First-principles data

At the r2SCAN+rVV10 level, Ba₂S₃Y [C2/m, no. 12] shows a Ba 5p electron count per atom (filled states) of 6.0, an occupied Ba 5p band center relative to the Fermi level of -14.27 eV, an Y 4d electron count per atom (filled states) of 1.9, a S 3p electron count per atom (filled states) of 5.2 and an occupied S 3p band center relative to the Fermi level of -4.29 eV.

At the r2SCAN+rVV10 level, C₁₀H₄Cl₂N₂S [P1̄, no. 2] shows a C 2p electron count per atom (filled states) of 2.6, an occupied C 2p band centre relative to the VBM of -5.51 eV, a H 1s electron count per atom (filled states) of 0.7, an occupied H 1s band centre relative to the VBM of -6.28 eV, a N 2p electron count per atom (filled states) of 3.4 and an occupied N 2p band centre relative to the VBM of -4.58 eV.

According to r2SCAN, AgTaS2 [P63/mmc] has an Ag 4d electron count per atom (filled states) of 9.8, an occupied Ag 4d band center relative to the Fermi level of -4.96 eV, a Ta 5d electron count per atom (filled states) of 4.0, a S 3p electron count per atom (filled states) of 4.5 and an occupied S 3p band center relative to the Fermi level of -4.60 eV.

At the r2SCAN level, CaCu₃Ga₂ [P6/mmm, no. 191] shows a Cu 3d electron count per atom (filled states) of 9.7, an occupied Cu 3d band center relative to the Fermi level of -3.39 eV, a Ga 4s electron count per atom (filled states) of 1.3, an occupied Ga 4s band center relative to the Fermi level of -6.86 eV, a Ga 4p electron count per atom (filled states) of 2.8 and an occupied Ga 4p band center relative to the Fermi level of -3.38 eV.

At the r2SCAN level, BaAlOsO6 [P312] shows an O 2p electron count per atom (filled states) of 5.0 and an occupied O 2p band centre relative to the VBM of -3.61 eV.

At the r2SCAN level, La₂Pd₅Sn₂ [P4/mmm, no. 123] shows a Sn 5s electron count per atom (filled states) of 1.3, an occupied Sn 5s band center relative to the Fermi level of -8.08 eV, a Sn 5p electron count per atom (filled states) of 2.9 and an occupied Sn 5p band center relative to the Fermi level of -2.92 eV.

According to r2SCAN, Ge₂ScZn [I4/mmm, no. 139] has a Sc 3d electron count per atom (filled states) of 2.1, an occupied Sc 3d band center relative to the Fermi level of -2.31 eV, a Zn 3d electron count per atom (filled states) of 9.9, an occupied Zn 3d band center relative to the Fermi level of -7.84 eV, a Ge 4s electron count per atom (filled states) of 1.5 and an occupied Ge 4s band center relative to the Fermi level of -8.56 eV.

According to r2SCAN+rVV10, As₃Ba₂Hf [Cmcm, no. 63] has a Ba 5p electron count per atom (filled states) of 6.0, an occupied Ba 5p band center relative to the Fermi level of -13.92 eV, a Hf 5d electron count per atom (filled states) of 3.0, an As 4s electron count per atom (filled states) of 1.7, an occupied As 4s band center relative to the Fermi level of -10.38 eV and an As 4p electron count per atom (filled states) of 4.2.

At the r2SCAN level, Fe₃IrNb₂ [R3̄m, no. 166] shows a Nb 4d electron count per atom (filled states) of 4.3, an occupied Nb 4d band center relative to the Fermi level of -2.50 eV, a Fe 3d electron count per atom (filled states) of 6.7, an occupied Fe 3d band center relative to the Fermi level of -3.05 eV, an Ir 5d electron count per atom (filled states) of 7.9 and an occupied Ir 5d band center relative to the Fermi level of -4.06 eV.

According to r2SCAN, Ti3MnC2As2 [P3m1] has an As 4s electron count per atom (filled states) of 1.6, an occupied As 4s band center relative to the Fermi level of -11.43 eV, an As 4p electron count per atom (filled states) of 3.7 and an occupied As 4p band center relative to the Fermi level of -3.59 eV.

According to r2SCAN+rVV10, AsKPRbZn₂ [P3m1, no. 156] has a Rb 4p electron count per atom (filled states) of 6.0, an occupied Rb 4p band centre relative to the VBM of -12.12 eV, a K 3p electron count per atom (filled states) of 6.0, an occupied K 3p band centre relative to the VBM of -14.55 eV, a Zn 3d electron count per atom (filled states) of 10 and an occupied Zn 3d band centre relative to the VBM of -7.23 eV.

According to r2SCAN, Ag₆Mg₅Ni [Immm, no. 71] has a Ni 3d electron count per atom (filled states) of 9.0, an occupied Ni 3d band center relative to the Fermi level of -0.99 eV, an Ag 4d electron count per atom (filled states) of 9.9 and an occupied Ag 4d band center relative to the Fermi level of -5.30 eV.